PBEsol predicts that SnCu₈ [I4/mmm, No. 139] has a unit cell volume of 223.6 Å³, a number of atoms in the cell of 18 and a volume per atom of 12.42 Å³.
r²SCAN gives GaTi₄Ge [P4/mmm, No. 123] a unit cell volume of 96.17 Å³ and a number of atoms in the cell of 6.
r²SCAN predicts that RuVB [P-62m, No. 189] has a unit cell volume (Z = 3) of 96.66 Å³.
r²SCAN predicts that Sn₅Si [P2/m, No. 10] has a unit cell volume of 2352 Å³ and a number of formula units Z of 12.
r²SCAN+D4 gives WSi₂ [P6₃/mmc, No. 194] a unit cell volume of 92.64 Å³, a number of formula units Z of 2 and a volume per atom of 15.44 Å³.
HSE06 gives ilmenite-type MgGeO3 [R-3] a unit cell volume (hexagonal axes, 30 atoms) of 290.4 Å³ and a volume per atom of 9.680 Å³.
r²SCAN+D3(BJ) predicts that CdI2-type PdTe₂ has a unit cell volume (3 atoms) of 72.89 Å³ and a volume per atom of 24.30 Å³.
r²SCAN+SOC gives ZnAl2SiP4 [I-42m] a unit cell volume (Z = 2) of 316.0 Å³.
PBEsol predicts that PtPdTc₂O₈ [P-1, No. 2] has a unit cell volume of 129.5 Å³ and a number of atoms in the cell of 12.
r²SCAN+rVV10 gives LuF3 [P63/m] a unit cell volume of 99.12 Å³, a number of formula units Z of 2 and a volume per atom of 12.39 Å³.
r²SCAN predicts that BaLa3Sr4Zn2 [Amm2] has a unit cell volume (Z = 2) of 842.6 Å³.
r²SCAN+rVV10 gives NaTl2GaBr4 [P2/m] a unit cell volume (8 atoms) of 253.6 Å³.
PBE gives LuScAl₂O₆ [P3m1, No. 156] a unit cell volume (Z = 1) of 121.1 Å³ and a volume per atom of 12.11 Å³.
r²SCAN+rVV10 gives ZnMgTe₂ [I-42d, No. 122] a unit cell volume of 491.2 Å³ and a number of atoms in the cell of 16.
r²SCAN predicts that FeCa₂N₂ [Ibam, No. 72] has a unit cell volume of 280.8 Å³ and a number of atoms in the cell of 20.
r²SCAN predicts that AlScLa₂O₆ [C2/m, No. 12] has a unit cell volume (20 atoms) of 241.2 Å³ and a volume per atom of 12.06 Å³.